DFT results

r2SCAN with HSE06 band edges run on Ca₂Ta₂O₇ (C2/m, No. 12), Ta_Ca finished: emission FWHM at room temperature for hole capture in charge state +2 = 0.70 eV
PBE+D3 run on SmCrO3 (Pnma) finished: formation energy from the elements = -2.82 eV/atom
DFT (PBEsol) run on CrHfTaC3 (Imm2) finished: cell volume per atom = 10.7 Å^3/atom
r2SCAN+rVV10 run on Rb₂Ag₂NpSe₄ (C2/m, No. 12) finished: occupied Np 5f band centre relative to the VBM = -1.08 eV, occupation n_4p per Se atom = 4.8, occupied Se 4p band centre relative to the VBM = -2.29 eV